formula & space group & method & result \\
\hline
FeTiNbO6 & P42nm & r2SCAN+U & highest spin moment in any atom-centred sphere 4.01 μB; altermagnetic stabilisation energy, min E_other − min EAM -9.3 meV per magnetic atom \\
Ni2MnY & No. 166 & r²SCAN & highest spin moment in any atom-centred sphere 3.51 μB \\
Ir2FeTi & No. 123 & r²SCAN & highest spin moment in any atom-centred sphere 3.12 μB \\
LiNiCO7S & No. 4 & r2SCAN+U & highest spin moment in any atom-centred sphere 1.43 μB; altermagnetic stabilisation energy, min E_other − min EAM -8.0 meV per magnetic atom \\
FeNa2Se2 & No. 72 & r²SCAN & highest spin moment in any atom-centred sphere 3.33 μB \\
FeZrAs2 & No. 129 & r²SCAN & highest spin moment in any atom-centred sphere 2.83 μB \\
Rh6FeMo5 & No. 71 & r²SCAN & highest spin moment in any atom-centred sphere 3.04 μB \\
Li6NiCo(CO3)2(PO4)2 & Pm & r2SCAN+U & highest spin moment in any atom-centred sphere 2.59 μB \\
Ta9Co2S6 & No. 189 & r²SCAN & highest spin moment in any atom-centred sphere 0.96 μB \\
CoTi4Sb2 & No. 140 & r²SCAN & highest spin moment in any atom-centred sphere 0.35 μB \\
Ru3VP2 & No. 26 & r²SCAN & highest spin moment in any atom-centred sphere 1.40 μB; mean spin splitting ⟨ΔEs⟩ of the filled bands (topmost 1 eV) 0.029 eV; splitting between spin-up and spin-down bands averaged over the bottom 1 eV of empty states 0.034 eV; maximum spin polarisation of the current 11 %; altermagnetic stabilisation energy, min E_other − min EAM 12 meV per magnetic atom \\
Sn2ULi3S6 & No. 12 & r²SCAN & highest spin moment in any atom-centred sphere 1.23 μB \\